At the r²SCAN level, InSb (space group P63/mmc) shows a conventional cell volume of 114.1 Å³ and a number of atoms in the cell of 4. At the PET-OMat-S (machine-learned potential) level, orthorhombic LuRu2RhB2 (space group Cmmm, #65) shows a unit-cell volume (Z = 2) of 156.2 Å³. According to SevenNet-0 (machine-learned potential), Hf2Rh2AsP (space group P-4m2) has a cell volume V of 109.7 Å³ and a number of formula units Z of 1. At the MACE-MPA-0 (machine-learned potential) level, rhombohedral Tl4SeS (space group R-3m, #166) shows a volume of the unit cell (hexagonal axes) of 1250 Å³ and a number of formula units Z of 6. At the GFN1-xTB (tight binding) level, orthorhombic In4AlP4Sb (space group Imm2, #44) shows a volume of the conventional unit cell of 528.8 Å³ and a number of atoms in the cell of 20. According to DFT-LDA, Mo has a unit cell volume (2 atoms) of 30.11 Å³. At the GGA-PBEsol level, monoclinic ScGa2B3N6 (space group Cm, #8) shows a unit-cell volume (Z = 2) of 212.8 Å³. At the SevenNet-l3i5 (machine-learned potential) level, tetragonal Sr2H2ClBr (space group P4mm, #99) shows a cell volume V of 127.9 Å³ and a number of atoms in the cell of 6. According to GGA-PBEsol, monoclinic Fe3Ni5 (space group Pm, #6) has a unit cell volume (8 atoms) of 85.57 Å³. According to GGA-PBEsol, tetragonal Hf2TaWN2 (space group P4mm, #99) has a unit-cell volume (Z = 1) of 83.97 Å³. At the GGA-PBEsol level, orthorhombic PbGe2WO8 (space group Cmm2, #35) shows a conventional cell volume (Z = 2) of 275.9 Å³ and a volume per atom of 11.50 Å³. At the r2SCAN+D3(BJ) level, Au4Si (space group I-42m) shows a conventional cell volume (Z = 2) of 176.6 Å³ and a volume per atom of 17.66 Å³. At the PET-OMAD-S (machine-learned potential) level, monoclinic KAlTe2 (space group C2/c, #15) shows a cell volume of 565.1 Å³ and a number of atoms in the cell of 16. According to SevenNet-l3i5 (machine-learned potential), tetragonal Sr2Au3AlPb4 (space group P-4m2, #115) has a volume of the unit cell (10 atoms) of 284.8 Å³. According to PET-OMat-S (machine-learned potential), hexagonal Pt2B (space group P63/mmc, #194) has a cell volume V (6 atoms) of 78.13 Å³. At the r²SCAN level, monoclinic Mn3S4 (space group C2/m, #12) shows a unit cell volume (Z = 2) of 253.1 Å³ and a volume per atom of 18.08 Å³. At the r2SCANh level, monazite-type SrSeO4 shows a unit cell volume of 347.5 Å³, a number of formula units Z of 4 and a volume per atom of 14.48 Å³. At the rMS-RPBEl level, cubic Sc3SiO (space group Pm-3m, #221) shows a unit cell volume of 82.19 Å³ and a number of atoms in the cell of 5. At the r²SCAN level, K2AgTaS4 (space group Fddd) shows a unit cell volume (Z = 8) of 1796 Å³. According to GGA-PBEsol, cubic UTc3C (space group Pm-3m, #221) has a unit-cell volume (5 atoms) of 70.00 Å³. According to BEEF-vdW, CdGa2Se3Te (space group P1) has a unit cell volume (Z = 1) of 204.5 Å³. According to PET-OMAD-S (machine-learned potential), orthorhombic SrCO3 (space group Pnma, #62) has a unit cell volume (20 atoms) of 282.9 Å³. According to rVV10, C6H6Te6 (space group P21/c) has a unit cell volume (36 atoms) of 674.4 Å³. According to GGA-PBEsol, orthorhombic GaAlB2Sb4 (space group Pmm2, #25) has a unit cell volume of 184.6 Å³ and a number of atoms in the cell of 8. At the r²SCAN level, hexagonal LuPdAl (space group P-62m, #189) shows a volume of the unit cell (Z = 3) of 170.1 Å³. According to r²SCAN, SiSn (space group Cm) has a cell volume of 346.9 Å³, a number of formula units Z of 8 and a volume per atom of 21.68 Å³. At the GGA-PBEsol level, orthorhombic Hg4Ag2Pd3 (space group Fmm2, #42) shows a cell volume V of 632.1 Å³ and a number of atoms in the cell of 36. According to vdW-DF-cx, delafossite CuGaO2 (space group R-3m, #166) has a unit-cell volume (hexagonal axes) of 134.5 Å³, a number of formula units Z of 3 and a volume per atom of 11.21 Å³. At the MACE-MPA-0 (machine-learned potential) level, tetragonal Lu3O4Br (space group P4/mmm, #123) shows a unit-cell volume (Z = 1) of 128.0 Å³. At the r²SCAN level, orthorhombic TaVNi8 (space group Pmmm, #47) shows a unit cell volume (10 atoms) of 114.0 Å³. At the GGA-PBE level, monoclinic MoGeSi (space group Cm, #8) shows a unit cell volume (Z = 6) of 262.5 Å³. According to r2SCAN+rVV10, tetragonal LiMg2InTe4 (space group I-42m, #121) has a unit cell volume (16 atoms) of 529.1 Å³ and a volume per atom of 33.07 Å³.